DFT results

Calculations on tin telluride (SnTe3) in Cmcm with r2SCAN+rVV10 yield an E_exfol of 23.3 meV Å⁻², an energy per atom required to isolate a layer from the bulk of 55 meV atom⁻¹, a N(EF) of the monolayer of 0.46 per eV per atom, a work function W of the 2D sheet of 5.14 eV and a layer height h from lowest to highest nucleus of 10.34 angstrom.
Calculations on orthorhombic ThSe2(100) on a tetragonal CdZnTe2(001) [zincblende (100)] substrate with r2SCAN+rVV10 with HSE06 band edges yield a valence band offset Ev(ThSe2) − Ev(CdZnTe2) of -1.20 eV and a conduction band offset Ec(ThSe2) − Ec(CdZnTe2) of -1.68 eV.
With r2SCAN+rVV10 with HSE06 band edges, we obtain for tetragonal InGaP2(001) [zincblende (100)] covered by tetragonal ZrSiS(001) (remark: this method failed a lab check: a barrier's change between two metals on one substrate) an electron injection barrier of 1.67 eV and a hole injection barrier of 0.11 eV.
Calculations on intermetallic BaMgIn2Al in I-4m2 with r2SCAN yield a L* of 80, an a* (CIELAB colour) of 3, a CIE 1976 b* coordinate of -3 and a CIELAB chroma C* of 4.
Calculations on intermetallic Zr3Cr2Mn7 in R-3m with r2SCAN yield a molecular-field ordering temperature of 1730 K, a ΘCW of -2480 K and a spin-wave bandwidth of 451 meV.
Calculations on cubic SrPd2(100) deposited on rhombohedral NaInS2(10-14) with r2SCAN+rVV10 yield a minimum interfacial distance of 2.45 angstrom and an interface dipole potential step ΔV of 0.299 eV.
With r2SCAN, we obtain for intermetallic Rh2TiIn in I4/mmm a rhodium 4d density of states at the Fermi energy per eV per rhodium atom of 0.25, a titanium 3d density of states at the Fermi energy per eV per titanium atom of 0.49, an indium 5s density of states at the Fermi energy per eV per indium atom of 0.013 and an indium 5p density of states at the Fermi energy per eV per indium atom of 0.17.
Calculations on free holes in Bi2Sb2Se3Te3 in R3m with HSE06 with spin–orbit coupling yield a 600 K Seebeck coefficient when doped to 1e+20 carriers per cubic centimeter of 167 uV/K.
With r2SCAN, we obtain for rocksalt gadolinium phosphide a d ln M/d ln V of 0.01 and a hydrostatic bulk modulus of 85.0 GPa.
Calculations on a bilayer with CdCl2 on top of WSi2N4 with r2SCAN+rVV10 yield an adhesion energy of 14.3 meV Å⁻², an interlayer distance of 3.27 angstrom and a potential step due to the interface dipole of 0.00786 eV.
With r2SCAN, we obtain for O8Sb3Zn in P-42_1m a ΔHf of -1.49 eV/atom.
Calculations on platinum selenide (PtSe) in P4_2/mmc (start: HSE06) with G0W0@HSE06 yield a min. Eg^dir (G0W0, HSE06 start) of 1.37 eV and a minimum direct gap minus fundamental gap (G0W0 on HSE06) of 0.26 eV.
Calculations on BiGeTaO6 in P312 with DD-RSH-CAM with spin-orbit coupling yield a calculated Eg^dir − Eg (DD-RSH-CAM) of 0.12 eV.
With r2SCAN, we obtain for In2SSe2 in I4_1md a G of 9 GPa and a Young's modulus E of 24 GPa.
With r2SCAN, we obtain for intermetallic La2PtCu3Al4 in P-4m2 a (ρλ)_max (worst transport axis) of 21.2 ×10⁻¹⁶ Ω m².
Calculations on AlO7ScSi2 in C2 with r2SCAN+rVV10 yield a volume of 10.4 A^3/atom.
Calculations on intermetallic Y2NiPtGa4 in Amm2 with r2SCAN yield a G of 56.2 GPa, a Young's modulus E of 144 GPa, a Poisson's ratio σ of 0.28, a ρ of 8.30 g/cm3, a hydrostatic bulk modulus of 105 GPa and a universal anisotropy index (5G_V/GR + KV/KR − 6) of 0.81.
With r2SCAN, we obtain for gallium aluminum sulfide (GaAlS3) in Cc an energy of the self-trapped hole level above the valence band maximum of 0.70 eV and an EST (hole) of 0.15 eV.
Calculations on Nb3TeI7 in P3m1 with r2SCAN+rVV10 yield an EFG Vzz (Nb) of -8.84 ×10²¹ V/m², a Nb-site field-gradient asymmetry parameter of 0.00, a Nb NQCC (absolute value) of 68.4 MHz, a highest Nb NQR frequency of 11.4 MHz, an EFG Vzz (Te) of -4.72 ×10²¹ V/m² and a Te-site field-gradient asymmetry parameter of 0.00.
With r2SCAN+rVV10, we obtain for amorphous HfNbWZrOx (Hf:Nb:W:Zr = 31:25:23:21) (remark: a learned potential made the glass; the cells have voids) a constant-volume specific heat (harmonic approximation, 100 K) of 0.150 kJ/(kg K), a constant-volume specific heat (harmonic approximation, 150 K) of 0.221 kJ/(kg K), a constant-volume specific heat (harmonic approximation, 200 K) of 0.276 kJ/(kg K), a constant-volume specific heat (harmonic approximation, 250 K) of 0.318 kJ/(kg K), a constant-volume specific heat (harmonic approximation, 300 K) of 0.349 kJ/(kg K) and a constant-volume specific heat (harmonic approximation, 400 K) of 0.391 kJ/(kg K).
Calculations on yttrium copper magnesium oxide (YCuMg30O32) in P4/mmm with r2SCAN yield a hull distance of 50 meV atom⁻¹, an energy of cohesion of 5.25 eV/atom and a ρ of 3.79 g/cm3.
With PET-OMAD-S (machine-learned potential), we obtain for As3In4Sb in R3m (remark: without LO-TO splitting) a top zone-centre optical mode of 212 1/cm.
With r2SCAN+U, we obtain for CuMn2O8P2 in P-1 (temperature: 300 K) a wavenumber below which vibrational modes carry 50% of the heat current of 63 1/cm and a wavenumber below which vibrational modes carry 90% of the heat current of 163 1/cm.
Calculations on LuO7SbSc2 in Cmcm with r2SCAN yield a ρ of 6.41 g/cm3, an energy above the lowest-energy combination of other phases of 3 meV atom⁻¹ and an energy of cohesion of 6.33 eV/atom.